Computed values

TaMoCuPt (No. 47) by PET-OMAD-S (machine-learned potential) => lowest q = 0 optical phonon frequency ν_opt (minus sign if imaginary) 110.1 1/cm, average linear thermal expansion coefficient at 300 K 8.190 ppm/K, mean Gruneisen parameter ⟨γ⟩ (300 K) 2.072, isobaric heat capacity at 300 K 96.68 J/(mol K), standard entropy at 298.15 K 140.52 J/(mol K)
AgFeCr4Se8 (No. 216) by r²SCAN => vibrational contribution to the entropy at 50 K 46 J/(mol K), vibrational contribution to the entropy at 100 K 154 J/(mol K), vibrational contribution to the entropy at 200 K 339 J/(mol K), vibrational contribution to the entropy at 298 K 465 J/(mol K), vibrational contribution to the entropy at 600 K 701 J/(mol K), vibrational contribution to the entropy at 1000 K 878 J/(mol K)
Cu6Zn3Ge (P21/m) by r²SCAN => energy above hull (E_hull) 48 meV/atom, cohesive energy (E_coh) 3.20 eV/atom, D(E_F) 0.25 per eV per atom, bare Sommerfeld coefficient 5.8 mJ/(mol K²), mass per unit volume 8.66 g/cm^3
CaY2Au4Al (R-3m) by r²SCAN => energy above hull (E_hull) 92 meV/atom, cohesive energy (E_coh) 4.25 eV/atom, D(E_F) 0.47 per eV per atom, bare Sommerfeld coefficient 8.88 mJ/(mol K²), mass per unit volume 10.02 g/cm^3, formation energy per atom including spin-orbit coupling -0.818 eV/atom